{"compound": "CaO2V", "space_group": "R-3m", "system": "start: r²SCAN", "method": "DFT (r2SCAN)", "energy gap Eg of the r²SCAN calculation used as input to G₀W₀ [eV]": 2.01}